MnAlSi (manganese aluminum silicide) (P4/nmm) was studied in HSE06 with spin-orbit coupling where it matters, at 300 K, where its conduction-band DOS effective mass from HSE06 equals 5.80 mₑ.